At the r2SCAN level, Sc3RhGa5 (P-62m) shows an imaginary part of the interband dielectric function at 0.5 eV of 50, an imaginary part of the interband dielectric function at 0.75 eV of 36, an imaginary part of the interband dielectric function at 1 eV of 31, an imaginary part of the interband dielectric function at 1.25 eV of 20, an imaginary part of the interband dielectric function at 1.5 eV of 17 and an imaginary part of the interband dielectric function at 2 eV of 23.
According to r2SCAN, TaNiGe (No. 129) has an imaginary part of the interband dielectric function at 0.5 eV of 56, an imaginary part of the interband dielectric function at 0.75 eV of 44, an imaginary part of the interband dielectric function at 1 eV of 25, an imaginary part of the interband dielectric function at 1.25 eV of 23, an imaginary part of the interband dielectric function at 1.5 eV of 24 and an imaginary part of the interband dielectric function at 2 eV of 20.
At the r2SCAN level, Sr6Rh2Au (No. 162) shows an imaginary part of the interband dielectric function at 3 eV of 5.0 and an imaginary part of the interband dielectric function at 5 eV of 2.3.
At the r2SCAN level, Yb2PtGe6 (No. 38) shows an imaginary part of the interband dielectric function at 3 eV of 14 and an imaginary part of the interband dielectric function at 5 eV of 8.4.